First-principles data

At the r2SCAN+rVV10 level, In7GaP8 in F-43m, No. 216 shows a unit cell volume of 1586 Å³ and a number of formula units Z of 4. At the PBE level, MnFePd6 in Fm-3m shows a unit cell volume (32 atoms) of 476.6 Å³. According to SevenNet-l3i5 (machine-learned potential), MoAlN2 in P3m1, No. 156 has a cell volume V of 46.16 Å³ and a number of formula units Z of 1. According to GFN1-xTB (tight binding), AlB5As6 in Amm2 has a cell volume of 435.5 Å³ and a number of formula units Z of 2.